Simulation summary

formula; symmetry; method; remark; result
Ge1 Mo1 Y1; P4/nmm, No. 129; HSE06; doubtful; "cell volume V 118.3 Å³; number of atoms in the cell 6"
AgLiTa2S6; Cmmm; MACE-MPA-0 (machine-learned potential); -; "volume of the unit cell 413.9 Å³; number of formula units Z 2"
Fe7 Ni1; Im-3m, No. 229; r²SCAN; -; "conventional cell volume 185.8 Å³; number of formula units Z 2"
Au1 Mo1 Pt2; P4/mmm, No. 123; r²SCAN; -; unit cell volume (Z = 1) 63.20 Å³
rock-salt vanadium monocarbide; -; PET-OMat-S (machine-learned potential); -; unit cell volume (8 atoms) 72.05 Å³
S1 Se1 Zn2; P3m1, No. 156; PET-OMAD-S (machine-learned potential); -; "unit-cell volume 332.3 Å³; number of formula units Z 4"
CoMnO3; R-3; r²SCAN; -; "unit cell volume (hexagonal axes) 284.4 Å³; number of atoms in the cell 30"
Ca4 S5 Se3 Zn4; P3m1, No. 156; r²SCAN; -; cell volume V (16 atoms) 417.2 Å³
Li2 Na2 S3 Se1; P3m1, No. 156; PET-OMat-S (machine-learned potential); -; "unit cell volume 163.9 Å³; number of formula units Z 1; volume per atom 20.48 Å³"
delta-tantalum mononitride; -; GGA-PBE; -; "unit cell volume (8 atoms) 86.36 Å³; volume per atom 10.80 Å³"
SnWO5; Pmc21; r²SCAN+SOC; -; volume of the unit cell (14 atoms) 220.7 Å³
NaLaHf2O6; I-42m; GGA-PBEsol; -; "conventional cell volume 261.3 Å³; number of formula units Z 2"
Ba5Hg; C2/m; r²SCAN; -; volume of the unit cell (12 atoms) 668.5 Å³
Ca2PdPt2Be; C2/m; GGA-PBEsol; -; "unit cell volume (12 atoms) 202.7 Å³; volume per atom 16.89 Å³"
CH4N2Te; P2_12_12, No. 18; r²SCAN+D3(BJ); -; volume of the unit cell (16 atoms) 219.5 Å³
Ni2AlSi3; Pn-3m; r²SCAN; -; "volume of the unit cell 158.9 Å³; number of formula units Z 2; volume per atom 13.24 Å³"
Cs1 H2 N1; P2_1/m, No. 11; GGA-PBEsol; -; conventional cell volume (Z = 2) 136.4 Å³
Fe4 V1; Fmmm, No. 69; PET-OMat-S (machine-learned potential); -; unit-cell volume (Z = 4) 233.0 Å³
FrCdCl3; Pm-3m; LDA+SOC; -; "volume of the conventional unit cell 135.5 Å³; number of formula units Z 1"
Ge1 Sc2 Te1; P-3m1, No. 164; r²SCAN; -; volume of the unit cell (16 atoms) 379.6 Å³
As2 Ge2 O7; C2/c, No. 15; HSE06; -; "unit cell volume (44 atoms) 909.9 Å³; volume per atom 20.68 Å³"
trisilicon tetranitride; P6/m, No. 175; r²SCAN; -; unit-cell volume (42 atoms) 513.2 Å³
NaBaAg; Cmcm; r²SCAN; -; "unit cell volume 452.9 Å³; number of formula units Z 4"
As3 Ga5 Sb2; I-4m2, No. 119; LDA; -; "volume of the conventional unit cell 486.7 Å³; number of atoms in the cell 20"